Simulation summary

Crystal	Symmetry	Theory	Result
triclinic As2 Li3 Mo2 O14 Sc1	P-1, no. 2	MACE-MPA-0 (machine-learned potential)	unit cell volume 275.6 Å³; number of atoms in the cell 22
trigonal In2 O9 Sc4	P321, no. 150	hybrid DFT (HSE06)	unit cell volume 359.4 Å³; number of atoms in the cell 30
trigonal B1 F6 P1	P3, no. 143	r2SCAN+rVV10	unit cell volume 1118 Å³; number of atoms in the cell 80; volume per atom 13.98 Å³
monoclinic As1 Ga10 P8 Sb1	Pm, no. 6	DFT (PBE)	unit cell volume 439.1 Å³; number of atoms in the cell 20; volume per atom 21.95 Å³
monoclinic Ag1 Rb1 Te3 Ti1	P2_1/m, no. 11	r2SCAN+rVV10	unit cell volume 362.4 Å³; number of formula units Z 2
orthorhombic Al2 Ga1 In1 P4	Pmm2, no. 25	GFN1-xTB (tight binding)	unit cell volume 181.5 Å³; number of atoms in the cell 8
trigonal Y2CH2	P-3m1, no. 164	DFT (r2SCAN)	unit cell volume 69.85 Å³; number of atoms in the cell 5
monoclinic Cu2 N1 S4	P2/m, no. 10	r2SCAN+rVV10	unit cell volume (Z = 8) 987.3 Å³